DFT results

1. rhombohedral In6Se3S2 (space group R-3m): r2SCAN+rVV10 magnetic moment 0.00 μB/formula unit
2. CoNiCuPd (space group Pmm2): PBEsol (remark: another spin order may be lower) magnetic moment 2.60 μB/formula unit
3. tetragonal BeHgGe2As4 (space group I-4): r²SCAN total magnetic moment per formula unit 0.00 μ_B
4. trigonal Ca4La2CTe5 (space group P-3m1): r2SCAN+rVV10 magnetic moment per formula unit 0.00 μB